First-principles data

compound  symmetry  method  remark  result
B4Ge  R-3m  PBEsol  -  unit-cell volume (hexagonal axes, Z = 9) 427.5 Å³
C14H12Cl6Si2  P-1  rVV10  doubtful: the cell isn't fully relaxed  cell volume V 443.4 Å³; number of atoms in the cell 34
CoIn2GeO6  R3  CHGNet 0.3.0 (machine-learned potential)  -  conventional cell volume (hexagonal axes) 346.1 Å³; number of formula units Z 3; volume per atom 11.54 Å³
Ag2TeI4  I4/m  r2SCAN  -  unit cell volume (14 atoms) 522.5 Å³
Ca-Cu-Au-Ga compound Ca4CuAu3Ga2  Cm  HSE12s  -  unit cell volume 461.8 Å³; number of formula units Z 2
NaMgBO3  C2/c  PBE  -  volume of the unit cell 253.3 Å³; number of formula units Z 4
rock-salt CaTe  Fm-3m  vdW-DF2  -  conventional cell volume (Z = 4) 276.0 Å³; volume per atom 34.50 Å³
mu-phase Ta7Fe6  -  r2SCAN  -  cell volume (hexagonal axes, 39 atoms) 578.4 Å³